DFT results

ordered Cd₀.₇₅Hg₀.₂₅S (space group Amm2), -1.5% biaxial strain in the (010) plane by DFT-r2SCAN => calculated direct band gap 1.145 eV
Ca2W3O8 (space group Cm) by HSE06 with spin–orbit coupling => Seebeck coefficient along the most conductive principal axis at 900 K without doping -211 uV/K, S (undoped, second-best conducting axis, 900 K) 789 uV/K, undoped Seebeck coefficient along the third-best conducting direction at 900 K -246 uV/K
Li₂PdBr₆ (space group P3̄1m) by r2SCAN+rVV10 shifted to the HSE06 gap => ordinary index no at 589 nm (E ⊥ c) 3.23, n (E ∥ c, λ = 589 nm) 2.85
Ti₃Mo₃Ge₂Si (space group P6̄2m), +2% uniaxial strain along [0001], other dimensions held by DFT-PBEsol => minimum optical phonon frequency ω_min at the Γ point (imaginary modes negative) 122.2 1/cm
Na₂[B(OH)₄]Cl (space group P4/nmm) by DFT-r2SCAN => Pugh's ductility index (B/G) 1.64, vl 5.62 km/s, sound velocity vT (shear mode) 3.26 km/s, average acoustic velocity 3.62 km/s, Debye temperature θD 493 K, minimum lattice thermal conductivity κ_min 1.4 W/m·K
wurtzite zinc sulfide, +1% biaxial strain in the (10-10) plane by DFT-HSE06 => calculated band gap Eg 3.32 eV; vs experiment: unstrained ZnS (2H, P63mc): band gap 3.91 eV (2 K, gap at Gamma)
C₂₄H₂₂Na₂O₁₂P₄ (space group P1̄) by r2SCAN+rVV10 => mean atoms-in-molecules (AIM) basin volume for Na 8.2 Å^3, mean atoms-in-molecules (AIM) basin volume for H 4.8 Å^3, mean atoms-in-molecules (AIM) basin volume for C 11.4 Å^3, mean atoms-in-molecules (AIM) basin volume for P 3.5 Å^3, mean atoms-in-molecules (AIM) basin volume for O 17.2 Å^3
TiPd2 (space group I4/mmm), -3% uniaxial strain along [001] by DFT-PBEsol => average DOS within approximately ±0.2 eV of the Fermi level 0.700 states/eV per atom, average Fermi velocity 3.192 10⁵ m/s, E_strain 6.879 meV/atom, uniaxial stress (tension positive) -5.193 GPa
UFeH₆ (space group C2/m) by DFT-r2SCAN => closest Fe–H contact distance 1.55 Å, closest U–H contact distance 2.28 Å
LaAgAs (space group P6₃/mmc) by DFT-r2SCAN (remark: metallic, and in good metals electrons carry most of the heat) => Pugh's ductility index (B/G) 2.04, vl 4.21 km/s, sound velocity vT (shear mode) 2.29 km/s, average acoustic velocity 2.56 km/s, Debye temperature θD 264 K, minimum lattice thermal conductivity κ_min 0.59 W/m·K
Bi₂ZnO₄ (space group C2/m) by DFT-r2SCAN => elastic stiffness constant C44 29.1 GPa, elastic stiffness constant C55 47.9 GPa, elastic stiffness constant C66 14.9 GPa, elastic stiffness constant C15 2.1 GPa, elastic stiffness constant C25 5.6 GPa, elastic stiffness constant C35 -16.3 GPa
SrCa₂Cu₂ZnSi₃(1 0 1) slab (space group Cmcm) by DFT (LDA) => WF 3.66 eV
AgCd2AlO4 (space group I-42m), Mg on Al's site, in equilibrium with the phases into which the crystal would decompose by r2SCAN with HSE06 band edges (remark: further charges may be stable) => formation energy with the Fermi level at midgap 1.95 eV
NbFePt4 (space group C2/m) by DFT-r2SCAN => elastic stiffness constant C11 394 GPa, elastic stiffness constant C12 200 GPa, elastic stiffness constant C13 164 GPa, elastic stiffness constant C22 355 GPa, elastic stiffness constant C23 157 GPa, elastic stiffness constant C33 424 GPa
TiAl₃ (001) [I4/mmm]/YNiBi (110) [F4̄3m] interface by r2SCAN+rVV10 => shortest film–substrate distance 2.40 Å, interface dipole potential 0.65 eV
ZrMnRh₄Zn₂ (space group P4/mmm) by DFT-r2SCAN => elastic stiffness constant C11 300 GPa, elastic stiffness constant C12 101 GPa, elastic stiffness constant C13 159 GPa, elastic stiffness constant C33 249 GPa, elastic stiffness constant C44 101 GPa, elastic stiffness constant C66 53.9 GPa
Ni₂ZrGe (space group P6₃/mmc) by DFT-r2SCAN => B0 176 GPa
TiAsTe (space group Immm) by DFT-r2SCAN => (1/ρ)(dρ/dT) at 300 K 0.38 % per K, ρ(77 K) 6.6 μΩ cm, 8 nm wire resistivity at 300 K along the best of three axes 88 μΩ cm, current-weighted carrier mean free path ℓ (300 K) 22 nm, Drude relaxation time at 300 K 39 fs, electronic thermal conductivity LσT at 300 K (Wiedemann–Franz) 14 W/m·K
Na₂Nb₄O₁₁ (space group Cc) by DFT-r2SCAN => distance to the convex hull 6 meV/atom, atomization energy per atom 6.29 eV atom⁻¹, crystallographic density Dx 4.77 g/cm^3; vs experiment: Na2Nb4O11 (C2/c): density 4.75 g/cm³ (directly measured density)
TiCu₂Zn (space group F4̄3m) by DFT-r2SCAN => closest Cu–Cu contact distance 2.57 Å, closest Ti–Cu contact distance 2.57 Å, closest Ti–Zn contact distance 2.57 Å
Heusler TiNi₂Ga (space group Fm3̄m) by DFT-PBEsol => C44 102.9 GPa, Voigt-Reuss-Hill Poisson ratio ν_VRH 0.357, polycrystalline longitudinal sound velocity 5.754 km/s, transverse acoustic velocity vT in polycrystalline form 2.712 km/s, Debye temperature ΘD from the average sound velocity 394.0 K
Hf2Zr3In (space group Pmc21) by DFT-r2SCAN => real relative permittivity (n² − k²) at 633 nm -1.1, Im(ε) at 633 nm 25
Cs₂ScTe₃O₁₂ (space group R3̄m) by DFT-r2SCAN => total spin mag. moment incl. SO coupling 1.00 μB per formula unit
Sc₂Pd₅Sn (space group Pbam) by DFT-r2SCAN => interband contribution to ε2 at 3 eV 16, interband contribution to ε2 at 5 eV 7.6